| crystal | space group | case | method | result |
|---|---|---|---|---|
| CO₂ phase I | - | - | r2SCAN+rVV10 | C–O nearest-neighbor distance 1.16 Å |
| K₂Mn₂US₆ | C2/m, no. 12 | - | r²SCAN | volume per atom 25 A^3/atom |
| BaAs | P-62m, no. 189 | at 300 K | r2SCAN+rVV10 | upper cut-off frequency enclosing 50% of the integrated spectral thermal conductivity κ(ω) 41 1/cm; upper cut-off frequency enclosing 90% of the integrated spectral thermal conductivity κ(ω) 89 1/cm |
| CaGaIrO₆ | P-31c, no. 163 | - | r²SCAN | root-mean-square displacement of calcium along the c axis at 298 K 0.080 Å; Ca RMS displacement ⊥ c at 298 K 0.096 Å; root-mean-square displacement of gallium along the c axis at 298 K 0.110 Å; Ga RMS displacement ⊥ c at 298 K 0.076 Å; root-mean-square displacement of iridium along the c axis at 298 K 0.082 Å; Ir RMS displacement ⊥ c at 298 K 0.066 Å |
| Sc₆Al₂CO | Fm-3m, no. 225 | - | r²SCAN | elastic shear modulus 85.9 GPa; Young's modulus E 203 GPa; Poisson's ratio σ 0.18; volumetric mass density 3.35 g/cm³; bulk modulus B 107 GPa; A^U 0.00 |
| layered monoclinic GeS₂ | - | Ga_Ge center, site 4e at 0.17 0.69 0.78 | HSE | ε(+/0) − Ev 0.54 eV; Ec − ε(+/0) 2.93 eV; ε(0/−) − Ev 0.64 eV; Ec − ε(0/−) 2.83 eV |
| CuGa5Te8 | P-42m | - | r²SCAN | volumetric mass density 5.59 g/cm³; decomposition energy (negative if stable) 7 meV atom⁻¹; energy of cohesion 2.97 eV/atom |
| 2H-Si | - | +1.5% shear strain between [1-100] and [0001] | PET-MAD-S 1.6 (machine-learned potential) | lowest optical phonon frequency at Γ (imaginary shown as negative) 119.5 1/cm |
| LaCoP | P6₃/mmc, no. 194 | - | r²SCAN | Bader volume averaged over La sites 21.1 Å^3; Bader volume averaged over Co sites 15.3 Å^3; Bader volume averaged over P sites 20.9 Å^3 |
| Zn4OS3 | P-43m | (100) surface, ending in half a plane of Zn over OS, from the bulk band edges | HSE | surface ionization potential (IP) 6.0 eV |
| HfTi4N4 | C2/m | (201) surface | r2SCAN+rVV10 | γ_surf 2.0 J/m2 |
| Ti₈C₃ON₃ | R-3m, no. 166 | - | r²SCAN | reflectivity at 450 nm 38 %; reflectivity at 550 nm 47 %; reflectivity at 633 nm 52 %; reflectivity at 650 nm 56 % |
| HfZrCoNi | F-43m, no. 216 | - | r²SCAN | wavelength of the reflectance dip 450 nm; reflectance at the dip 42 % |
| YZr | Pbcm, no. 57 | - | r²SCAN | elastic shear modulus 28.2 GPa; Young's modulus E 72.1 GPa; Poisson's ratio σ 0.28; volumetric mass density 5.25 g/cm³; bulk modulus B 51.5 GPa; A^U 0.74 |
| Rb₃AgI₂ | I4/mmm, no. 139 | - | r2SCAN+rVV10 | effective mass of conduction electrons within the a–b plane 0.37 m0 |
| YSn₂ | Cmcm, no. 63 | - | PBEsol with spin–orbit coupling | a-axis plasma energy 4.7 eV; ħω_p,b 4.4 eV; plasma energy along the c axis 5.6 eV |